crystal	symmetry	theory	result
Ca1 Mo2 O8 Sr1	I-4, #82	LDA	unit-cell volume 313.0 Å³; number of atoms in the cell 24
HfTaB4	Pmmm	r2SCAN	unit-cell volume (Z = 1) 56.78 Å³
Ti3CuAl2	P3m1	EAM (force field)	unit-cell volume (Z = 1) 100.6 Å³
Bi5 Ge4 Hf1	Pm, #6	r²SCAN+rVV10	unit-cell volume 2219 Å³; number of formula units Z 8; volume per atom 27.74 Å³
Ga1 Nb1 O7 Sr3	I4mm, #107	PBEsol	unit-cell volume (24 atoms) 322.1 Å³
Cu1 Ge2 Mg3	Pnma, #62	r2SCAN	unit-cell volume 450.0 Å³; number of atoms in the cell 24; volume per atom 18.75 Å³
Au1 Nb1 Ti2	P4/mmm, #123	PET-MAD-S 1.6 (machine-learned potential)	unit-cell volume (Z = 1) 67.68 Å³
Al2 Mo1	Fddd, #70	r2SCAN	unit-cell volume 364.3 Å³; number of formula units Z 8; volume per atom 15.18 Å³
NaAgO2	C2/c	r2SCAN	unit-cell volume (Z = 4) 197.9 Å³; volume per atom 12.37 Å³
PbGeAs2	Cm	MACE-MPA-0+D3(BJ) (machine-learned potential)	unit-cell volume (Z = 6) 610.6 Å³; volume per atom 25.44 Å³
Hf2 S6 Sn1	P-3m1, #164	PBE+D3(BJ)	unit-cell volume 196.8 Å³; number of atoms in the cell 9
Cl10 Cs1 Rb3 Tl2	Pmm2, #25	r2SCAN	unit-cell volume (16 atoms) 558.3 Å³
B1 Be9 N1 O9	Pmm2, #25	r2SCAN	unit-cell volume 134.8 Å³; number of atoms in the cell 20
La4WSe2S	Fmmm	PBEsol	unit-cell volume 1707 Å³; number of atoms in the cell 64; volume per atom 26.67 Å³
nickel diselenide (NiSe2)	P-3m1, #164	r²SCAN+rVV10	unit-cell volume (3 atoms) 54.08 Å³
Ta2Mo2C3	C2/m	r2SCAN	unit-cell volume (Z = 2) 166.7 Å³
diarsenic triselenide (As2Se3)	Pnma, #62	CHGNet 0.3.0+D3(BJ) (machine-learned potential)	unit-cell volume 463.5 Å³; number of formula units Z 4; volume per atom 23.17 Å³
Ba2 F6 K1 Na1	Fm-3m, #225	r2SCAN	unit-cell volume 683.6 Å³; number of formula units Z 4
SbAsNb2O8	Pm	MACE-MPA-0+D3(BJ) (machine-learned potential)	unit-cell volume 186.3 Å³; number of atoms in the cell 12
As2 Fe6 P1	Amm2, #38	r2SCAN	unit-cell volume 227.2 Å³; number of atoms in the cell 18
Hf5 N6 Zr1	P-6, #174	r2SCAN	unit-cell volume (12 atoms) 153.0 Å³; volume per atom 12.75 Å³
Ge3 Pd5 Ru1	Amm2, #38	PET-OMat-S (machine-learned potential)	unit-cell volume (Z = 2) 276.8 Å³
NaVAs2O7	C2	PBE+U	unit-cell volume (Z = 2) 284.5 Å³
Y3Fe2Ir4	P-1	r2SCAN	unit-cell volume (18 atoms) 314.1 Å³